{"formula": "Na3 O4 V1", "sg": "P6₃mc, no. 186", "xc": "DFT (r2SCAN)", "magnetic moment [μB/formula unit]": 0.00}
{"formula": "Bi2MoO6", "sg": "Aea2", "xc": "DFT (r2SCAN)", "magnetic moment [μB/formula unit]": 0.00}
{"formula": "Ca1 La2 O6 Rh1", "sg": "R3̄, no. 148", "xc": "HSE12", "remark": "another spin order may be lower", "magnetic moment [μB/formula unit]": 1.0}
{"formula": "Cu1 Ge1 Mn1 Pd1", "sg": "I4̄m2, no. 119", "xc": "DFT (r2SCAN)", "magnetic moment [μB/formula unit]": 4.2}
{"formula": "As2 Ca1 La4 Te1", "sg": "I4/mcm, no. 140", "xc": "DFT-PBE", "magnetic moment [μB/formula unit]": 0.47}
{"formula": "Be15 Pb1 S8 Te8", "sg": "C2, no. 5", "xc": "r2SCANh", "magnetic moment [μB/formula unit]": 0.00}
{"formula": "O5 P1 Ta1", "sg": "P4̄m2, no. 115", "xc": "DFT (r2SCAN)", "magnetic moment [μB/formula unit]": 0.00}
{"formula": "Ba1 Cd2 Mg2", "sg": "I4/mmm, no. 139", "xc": "DFT-PBEsol", "magnetic moment [μB/formula unit]": 0.00}
{"formula": "F6 Sc1 Tl3", "sg": "R3̄c, no. 167", "xc": "DFT (r2SCAN)", "magnetic moment [μB/formula unit]": 0.00}
{"formula": "Ag1 S1", "sg": "F4̄3m, no. 216", "xc": "DFT (r2SCAN)", "magnetic moment [μB/formula unit]": 0.00}
{"formula": "B4 C2 Na2 O10", "sg": "P1, no. 1", "xc": "DFT (r2SCAN)", "magnetic moment [μB/formula unit]": 0.00}
{"formula": "Bi1 Si31", "sg": "I4̄3m, no. 217", "xc": "hybrid DFT (HSE06)", "magnetic moment [μB/formula unit]": 0.00}
{"formula": "Al1 Cu2 Mg1", "sg": "P6₃/mmc, no. 194", "xc": "DFT (r2SCAN)", "magnetic moment [μB/formula unit]": 0.00}
{"formula": "In1 Mg2 O6 Sb1", "sg": "R3, no. 146", "xc": "DFT (r2SCAN)", "magnetic moment [μB/formula unit]": 0.00}
{"formula": "Bi2 Fe1 O6 Sn1", "sg": "P2₁/c, no. 14", "xc": "hybrid DFT (HSE06)", "remark": "other calculations of this phase find no net moment", "magnetic moment [μB/formula unit]": 4.0}
{"formula": "Co8 In1 Zr3", "sg": "P3m1, no. 156", "xc": "DFT (r2SCAN)", "remark": "the magnetic order is undecided", "magnetic moment [μB/formula unit]": 10.46}
{"formula": "Cr1 Mn1 O6 Y2", "sg": "P2₁/c, no. 14", "xc": "DFT (r2SCAN)", "remark": "other calculations of this phase find no net moment", "magnetic moment [μB/formula unit]": 7.0}
{"formula": "O4 Rh1 Sb1", "sg": "I4₁md, no. 109", "xc": "r2SCAN+rVV10", "magnetic moment [μB/formula unit]": 0.00}
{"formula": "Co2 Mn1 W1", "sg": "P4/mmm, no. 123", "xc": "DFT (r2SCAN)", "magnetic moment [μB/formula unit]": 6.74}
{"formula": "F5 O1 V2", "sg": "P1, no. 1", "xc": "r2SCAN+rVV10", "remark": "the magnetic order is undecided", "magnetic moment [μB/formula unit]": 0.00}
{"formula": "orthorhombic perovskite CaVO₃", "xc": "DFT (r2SCAN)", "magnetic moment [μB/formula unit]": 1.0}
{"formula": "Br2 In1 Rb1", "sg": "Pnma, no. 62", "xc": "r2SCAN+rVV10", "magnetic moment [μB/formula unit]": 0.00}
{"formula": "Ga1 Mn1 Ni2", "sg": "I4/mmm, no. 139", "xc": "vdW-DF-C09", "magnetic moment [μB/formula unit]": 4.01}
{"formula": "Co2 Pt1", "sg": "C2/m, no. 12", "xc": "DFT (r2SCAN)", "magnetic moment [μB/formula unit]": 4.1}